- hexagonal CoNi<sub>3</sub> [No. 194]: r²SCAN + SOC cobalt orbital moment m<sub>orb</sub> for S ∥ c 0.078 μ_B, nickel orbital moment m<sub>orb</sub> for S ∥ c 0.049 μ_B, orbital moment μ<sub>L</sub> of Co for spins parallel to the a axis 0.079 μ_B, orbital moment μ<sub>L</sub> of Ni for spins parallel to the a axis 0.046 μ_B
- trigonal RbTlNpBr<sub>6</sub> [No. 163]: r²SCAN+U formation energy -1.59 eV atom⁻¹
- monoclinic MnOsSi<sub>2</sub> [No. 4]: PBEsol+DMFT largest persistent d-electron local moment in the paramagnet 1.117 μ_B, maximum short-time (τ = 0) d-shell moment 2.170 μ_B, quasiparticle mass renormalisation 2.075
- rhombohedral KZnBe<sub>2</sub>F<sub>8</sub> [No. 148]: r2SCAN formation energy -2.89 eV atom⁻¹
- monoclinic Rh<sub>4</sub>SnGe<sub>3</sub> [No. 6]: r2SCAN interband ε<sub>2</sub> at 3 eV 13, interband ε<sub>2</sub> at 5 eV 12
- tetragonal Rb<sub>2</sub>AcTa<sub>2</sub>O<sub>7</sub> [No. 139]: r2SCAN visible transmittance T<sub>vis</sub> at a film thickness of 10 nm 97 %, spectral extent of optical hyperbolicity 1.15 eV, interband ε<sub>2</sub> averaged over 800–2500 nm 0.92
- monoclinic In<sub>4</sub>O<sub>4</sub>I<sub>3</sub>Br [No. 8]: rVV10 lowest zone-center optical phonon frequency (negative if imaginary) -48.73 cm-1
- Mg<sub>0.5</sub>Zn<sub>0.5</sub>SiAs<sub>2</sub> [No. 122], random substitutional alloy: r2SCAN atomic volume 22.4 Å³ per atom
- rhombohedral Y<sub>2</sub>SnN [No. 166]: r2SCAN plasma energy 3.72 eV, RMS Fermi velocity 6.42 ×10⁵ m/s, ρ<sub>0</sub> × λ 24.0 ×10⁻¹⁶ Ω m², smallest principal plasma frequency 1.94 eV, maximum Drude plasma frequency 4.34 eV, resistivity × MFP along the best axis 18.1 ×10⁻¹⁶ Ω m²
- triclinic C<sub>12</sub>H<sub>28</sub>N<sub>2</sub>O<sub>4</sub>Pd [No. 2]: r²SCAN+rVV10 number of electrons in occupied 2p states per N atom 3.8, occupied N 2p band centre relative to the VBM -5.37 eV, number of electrons in occupied 1s states per H atom 0.7, occupied H 1s band centre relative to the VBM -5.06 eV, number of electrons in occupied 4d states per Pd atom 8.7, occupied Pd 4d band centre relative to the VBM -1.06 eV
- In7Te10 [R32]: r²SCAN+rVV10, averaged at 300 K average hole effective mass 2.74 m0
- SrGa4O7 [C2/c], O 1s core level: HSE06 BE relative to the VBM 527.19 eV
- tetragonal RbNiC<sub>2</sub>N<sub>2</sub>Br [No. 139], Vac<sub>Ni</sub><sup>0</sup> center (next to 4 N), 28-atom cell, chemical potentials of the pure elements: r²SCAN+rVV10 (remark: doubtful: the cell isn't fully relaxed) E<sub>form</sub> 4.13 eV
- AgFeV2O7 [P-1]: r²SCAN + SOC magnetic anisotropy energy density 0.037 MJ/m³, magnetic anisotropy ΔE 0.033 meV per magnetic atom
- orthorhombic KNaCa<sub>2</sub>Cl<sub>2</sub>Br<sub>4</sub> [No. 38]: r²SCAN+D3(BJ) static ε<sub>r</sub> 7.3
- Sr2Cr2OSe2F2 [I4/mmm]: r2SCAN mean Cr spin moment together with the spin it induces in its surroundings 4 μ_B